Computed values

[vdW-DF-cx] monoclinic intermetallic AuAgSn4 [P2/m]: volume of the conventional unit cell (6 atoms) = 154.0 Å³
[PBEsol] tetragonal intermetallic ZrAu2 [I4/mmm]: volume of the conventional unit cell (6 atoms) = 109.4 Å³, volume per atom = 18.24 Å³
[PBEsol] rhombohedral lanthanum zinc titanium oxide (La2ZnTiO6) [R-3]: volume of the conventional unit cell (hexagonal axes, Z = 3) = 363.0 Å³, volume per atom = 12.10 Å³
[PET-OMAD-S (machine-learned potential)] rhombohedral gallium oxide (Ga6O) [R-3m]: volume of the conventional unit cell (hexagonal axes, Z = 6) = 860.2 Å³